Computed values

CCaN2 [R-3m, No. 166], biaxially strained by +0.8% in the (0001) plane | DFT (r2SCAN) | harmonic average of the effective mass of holes over crystal directions: 0.875 m0 | strain energy per atom: 0.441 meV atom⁻¹ | mean in-plane normal stress in the tension-positive convention: 0.887 GPa
Cl4Cs2SeZr [P4mm, No. 99] | DFT (r2SCAN) | calculated bandgap energy: 2.53 eV
CsIn [Fd-3m, No. 227] | DFT-PBE | volume: 41.6 Å^3/atom
AuBrRb2 [Fm-3m, No. 225] | r2SCAN+rVV10 | mass per unit volume: 5.52 g cm⁻³ | atomization energy per atom: 2.83 eV atom⁻¹
K2MnTe2 [Ibam, No. 72] | r2SCAN+rVV10 | DOS effective mass of electrons mde: 5.05 m0 | lightest principal electron mass: 3.72 m0 | largest principal value of the conduction-band effective mass tensor: 8.88 m0 | vertical energy gap from the conduction band edge to the next band up: 0.10 eV | hole DOS mass: 6.95 m0 | effective hole mass mh* along the direction of smallest mass: 2.00 m0
W2C [Pbcn], (111) surface | DFT (r2SCAN) | workfunction: 4.17 eV [measured: W2C (phase not stated): work function 3.8 eV]
SrMgPd [P4/nmm], wavelength: 800, thickness: 10 | DFT-PBEsol | colour coordinate b*: 8 | CIELAB chroma: 10 | solar absorptance αs (flat surface): 33 % | visible light transmission (VLT) at 10 nm film thickness: 44 % | spectral width of the hyperbolic region: 0.00 eV | reflectance contrast between polarisations at 800 nm: 0 points
AlB2-type B2Mg [P6/mmm, No. 191] | DFT-PBE | basal-plane resistivity scaling figure of merit (ρ0λ): 8.518 10⁻¹⁶ Ω m² | c-axis resistivity–mean free path product: 10.61 10⁻¹⁶ Ω m²
ordered Cs0.5Rb0.5Br3 [I422, No. 97], gap: G0W0 | the Bethe-Salpeter equation (on r2SCAN's bands) | BSE-calculated electron–hole binding energy of the lowest-lying spin-singlet exciton: 1.555 eV | first bright exciton energy above S1: 829 meV | energy spacing from the lowest singlet exciton (S1) to the first nondark one: 829 meV | total oscillator strength of the first bright excitonic transition: 10.15 per nm³ | f_osc (first bright exciton, optimal polarization): 15.2 per nm³ | energy of the lowest singlet exciton relative to the lowest triplet: 563.2 meV
FeNa2O4Sc [P2/m, No. 10] | DFT (r2SCAN) | volume: 11.1 Å^3/atom
Br5InSn2 [I4/mcm, No. 140] | r2SCAN, averaged at 300 K | avg. mh*: 0.98 m0
FeLiNi2O6 [R3, No. 146] | r2SCAN+U | mass per unit volume: 5.08 g cm⁻³ | energy relative to competing phases: 92 meV atom⁻¹